Calculated properties

## Cu3Cr8SnS16 in R3m
r²SCAN results
CV at 50 K: 101 J/(mol K)
CV at 100 K: 305 J/(mol K)
CV at 200 K: 538 J/(mol K)
CV at 298 K: 619 J/(mol K)
CV at 600 K: 678 J/(mol K)
CV at 1000 K: 692 J/(mol K)

## O3-NaVS2 in R-3m
r²SCAN results
CV at 50 K: 16.8 J/(mol K)
CV at 100 K: 51.2 J/(mol K)
CV at 200 K: 82.0 J/(mol K)
CV at 298 K: 91.2 J/(mol K)
CV at 600 K: 97.6 J/(mol K)
CV at 1000 K: 98.8 J/(mol K)

## HfTi3Ru4 in Pmmm
r²SCAN results
energy above the convex hull: 26 meV per atom
cohesive energy of the solid: 6.52 eV atom⁻¹
density of states at the Fermi energy: 0.23 per eV per atom
unrenormalised electronic heat capacity coefficient: 4.32 mJ/(mol K²)
crystallographic density Dx: 10.01 g/cm^3
spin-orbit-corrected formation energy per atom: -0.820 eV atom⁻¹

## Nb2GaAl3 in R-3m, at 9 GPa
PBEsol+DMFT results
Sommerfeld parameter γ: 8.220 mJ/(mol K²)

## EuScGe in I4/mmm
r²SCAN results
energy above the convex hull: 16 meV per atom
cohesive energy of the solid: 4.11 eV atom⁻¹
density of states at the Fermi energy: 0.34 per eV per atom
unrenormalised electronic heat capacity coefficient: 2.40 mJ/(mol K²)
crystallographic density Dx: 5.82 g/cm^3

## Mo12Co3Ir in Fm-3
PBEsol+DMFT results
Sommerfeld parameter γ: 92.40 mJ/(mol K²)

## FePdPt14 in Amm2
r²SCAN results
energy above the convex hull: 50 meV per atom
cohesive energy of the solid: 5.57 eV atom⁻¹
density of states at the Fermi energy: 1.32 per eV per atom
unrenormalised electronic heat capacity coefficient: 49.9 mJ/(mol K²)
crystallographic density Dx: 19.79 g/cm^3
spin-orbit-corrected formation energy per atom: -0.048 eV atom⁻¹

## ZrFe5Al7 in Imm2
r²SCAN results
energy above the convex hull: 0.0 meV per atom
cohesive energy of the solid: 4.53 eV atom⁻¹
density of states at the Fermi energy: 0.42 per eV per atom
unrenormalised electronic heat capacity coefficient: 12.9 mJ/(mol K²)
crystallographic density Dx: 5.10 g/cm^3

## Sr3Cu4Si2 in C2/m
r²SCAN results
energy above the convex hull: 45 meV per atom
cohesive energy of the solid: 3.63 eV atom⁻¹
density of states at the Fermi energy: 0.39 per eV per atom
unrenormalised electronic heat capacity coefficient: 8.19 mJ/(mol K²)
crystallographic density Dx: 5.02 g/cm^3

## YbHgPb in P63/mmc
r²SCAN results
energy above the convex hull: 111 meV per atom
cohesive energy of the solid: 2.17 eV atom⁻¹
density of states at the Fermi energy: 0.74 per eV per atom
unrenormalised electronic heat capacity coefficient: 5.25 mJ/(mol K²)
crystallographic density Dx: 11.97 g/cm^3
spin-orbit-corrected formation energy per atom: -0.429 eV atom⁻¹

## Pt3Cu, slab cut parallel to the (110) plane, about 10 Å thick ({100} on the underlying cubic axes), with Ti for the outermost Pt
PBEsol+DMFT results
Sommerfeld parameter γ: 18.432 mJ/(mol K²)

## Sc6PTe5 in C2/m
r²SCAN results
energy above the convex hull: 13 meV per atom
cohesive energy of the solid: 4.66 eV atom⁻¹
density of states at the Fermi energy: 0.54 per eV per atom
unrenormalised electronic heat capacity coefficient: 15.2 mJ/(mol K²)
crystallographic density Dx: 5.29 g/cm^3
spin-orbit-corrected formation energy per atom: -1.412 eV atom⁻¹

## AgCr2S4 in Fd-3m
r²SCAN results
CV at 50 K: 34.3 J/(mol K)
CV at 100 K: 85.4 J/(mol K)
CV at 200 K: 140.0 J/(mol K)
CV at 298 K: 157.5 J/(mol K)
CV at 600 K: 170.1 J/(mol K)
CV at 1000 K: 172.9 J/(mol K)

## amorphous Nb0.67W0.24Si0.09O2.57
r²SCAN+rVV10 results
remark: a learned potential made the glass; the cells have voids
phonon entropy Sph (T = 300 K): 2.42 k_B per atom
ZPE: 75.1 meV per atom

## amorphous Mo65Ni35
r²SCAN results
remark: a learned potential made the glass
phonon entropy Sph (T = 300 K): 3.88 k_B per atom
ZPE: 32.7 meV per atom

## Cu2Al3 in P-3m1
PET-OMAD-S (machine-learned potential) results
lowest q = 0 optical phonon frequency ν_opt (minus sign if imaginary): 127.8 1/cm
isotropically averaged linear thermal expansion coefficient (TEC) at room temperature: 17.19 ppm/K
CTE perpendicular to c at room temperature: 19.01 ppm/K
linear thermal expansion coefficient parallel to the c axis at room temperature: 13.55 ppm/K
mean Gruneisen parameter ⟨γ⟩ (300 K): 2.107
constant-pressure heat capacity (Cp) at room temperature: 116.80 J/(mol K)

## CaCuZnSi2 in I-4m2
r²SCAN results
energy above the convex hull: 0.0 meV per atom
cohesive energy of the solid: 3.77 eV atom⁻¹
density of states at the Fermi energy: 0.20 per eV per atom
unrenormalised electronic heat capacity coefficient: 2.40 mJ/(mol K²)
crystallographic density Dx: 4.45 g/cm^3

## Ti4FeCo3 in I4/mmm, I4/mmm order with 42% unlike pairs
PBEsol+DMFT results
Sommerfeld parameter γ: 35.752 mJ/(mol K²)

## pyrite-type palladium diarsenide (PdAs2)
r²SCAN results
energy above the convex hull: 0.0 meV per atom
cohesive energy of the solid: 3.63 eV atom⁻¹
density of states at the Fermi energy: 0.15 per eV per atom
unrenormalised electronic heat capacity coefficient: 1.02 mJ/(mol K²)
crystallographic density Dx: 7.77 g/cm^3
measured: density = 7.93 g/cm³ (pyrite, single crystal, calculated from the measured unit cell)

## MnGaAl3 in Imma, -0.75% biaxial strain in the (001) plane
PBEsol+DMFT results
Sommerfeld parameter γ: 11.670 mJ/(mol K²)

## Sc4RuCu in P4/mmm
PBEsol+DMFT results
Sommerfeld parameter γ: 9.918 mJ/(mol K²)

## Y2CoAuAl4 in Amm2
r²SCAN results
energy above the convex hull: 74 meV per atom
cohesive energy of the solid: 4.46 eV atom⁻¹
density of states at the Fermi energy: 0.40 per eV per atom
unrenormalised electronic heat capacity coefficient: 7.44 mJ/(mol K²)
crystallographic density Dx: 6.00 g/cm^3
spin-orbit-corrected formation energy per atom: -0.626 eV atom⁻¹

## Ca2Rh2Zn3Ga in Cm
r²SCAN results
energy above the convex hull: 47 meV per atom
cohesive energy of the solid: 3.30 eV atom⁻¹
density of states at the Fermi energy: 0.34 per eV per atom
unrenormalised electronic heat capacity coefficient: 6.40 mJ/(mol K²)
crystallographic density Dx: 6.13 g/cm^3

## Ni3Ag in Pmm2
PBEsol+DMFT results
Sommerfeld parameter γ: 89.00 mJ/(mol K²)